DFT-PBE run on In₈AlGaSb₁₀ (indium aluminum gallium antimonide) (Cm, no. 8) finished: cell volume V (40 atoms) = 1392 Å³
DFT-PBEsol run on BeZnSe₂ (beryllium zinc selenide) (R3̄m, no. 166) finished: cell volume V (hexagonal axes, Z = 3) = 196.2 Å³
DFT-r2SCAN run on LiSn₂P₂ (lithium tin phosphide) (R3̄m, no. 166) finished: cell volume V (hexagonal axes, Z = 3) = 334.6 Å³
DFT-r2SCAN run on Ge₃MoN₄ (Pmc2₁, no. 26) finished: cell volume V = 1014 Å³, number of formula units Z = 10, volume per atom = 12.68 Å³